First-principles data

PET-OMat-S (machine-learned potential) gives Ge5SiN8 (F-43m) a cell volume V of 555.5 Å³ and a number of formula units Z of 4.
EAM (force field) predicts that TiCo5 (F-43m) has a cell volume (24 atoms) of 298.4 Å³ and a volume per atom of 12.43 Å³.
r2SCAN predicts that Rb2Ca9Se9 (I4/mmm) has a cell volume V of 1242 Å³ and a number of atoms in the cell of 40.
r2SCAN predicts that B1 CaTe has a volume of the unit cell of 259.9 Å³, a number of formula units Z of 4 and a volume per atom of 32.49 Å³.
MACE-MPA-0 (machine-learned potential) predicts that CoNiSi2 (Pmn21) has a unit cell volume of 94.49 Å³, a number of formula units Z of 2 and a volume per atom of 11.81 Å³.
PBE predicts that InGa2AsBi2 (Cm) has a unit cell volume of 382.5 Å³ and a number of formula units Z of 2.
r2SCAN+rVV10 predicts that Hf2OsIr (Fm-3m) has a unit-cell volume of 273.3 Å³ and a number of formula units Z of 4.
MACE-MPA-0 (machine-learned potential) gives AuCuSn2 (Pnnm) a cell volume (8 atoms) of 173.5 Å³ and a volume per atom of 21.68 Å³.
PBEsol predicts that CdHgTe2 (Pmn21) has a unit cell volume of 275.7 Å³, a number of formula units Z of 2 and a volume per atom of 34.46 Å³.
SevenNet-0 (machine-learned potential) gives Hf8Ga2SiGe (P422) a conventional cell volume of 233.8 Å³ and a number of formula units Z of 1.
SevenNet-l3i5 (machine-learned potential) gives cubic BaSnO3 a conventional cell volume (Z = 1) of 73.43 Å³.
LAK gives BaMg2Sb2 (P-3m1) a volume of the conventional unit cell of 168.1 Å³ and a number of atoms in the cell of 5.
r2SCAN+D4 predicts that TmOCl (R-3m) has a unit cell volume (hexagonal axes) of 331.9 Å³ and a number of formula units Z of 6.
HSE06+D3(BJ) predicts that V2Se5 (P21/m) has a volume of the conventional unit cell (Z = 2) of 301.9 Å³.
r2SCANh gives Ag24BiO4(PO4)7 (I23) a cell volume (Z = 2) of 1773 Å³ and a volume per atom of 13.85 Å³.
LDA predicts that TiSSe (P3m1) has a cell volume V of 56.32 Å³, a number of atoms in the cell of 3 and a volume per atom of 18.77 Å³.
vdW-DF-cx predicts that A15 Cr3Ir has a unit cell volume (Z = 2) of 98.00 Å³.
MACE-MPA-0 (machine-learned potential) gives ZnIn2SiO6 (R3) a unit cell volume (hexagonal axes) of 332.1 Å³ and a number of atoms in the cell of 30.
PBE predicts that InN (F-43m) has a cell volume V of 128.9 Å³ and a number of atoms in the cell of 8.
TPSS gives cubic GaN a volume of the conventional unit cell of 93.04 Å³ and a number of formula units Z of 4.
r2SCAN gives Ag3Sb (Fm-3m) a unit cell volume (Z = 4) of 316.0 Å³.
HISS gives Al4W5 (I4/mmm) a cell volume (18 atoms) of 276.3 Å³.
PBE predicts that Cr3Si (Pm-3n) has a volume of the conventional unit cell (Z = 2) of 91.78 Å³ and a volume per atom of 11.47 Å³.
rev-vdW-DF2 predicts that L12 Pt3Sn (Pm-3m) has a cell volume of 67.26 Å³ and a number of formula units Z of 1.